At the r²SCAN level, ZrCuAs₂ (space group P4/nmm) shows a quadrupole coupling size (Cu) of 2.94 MHz and a highest NQR line (Cu) of 1.47 MHz.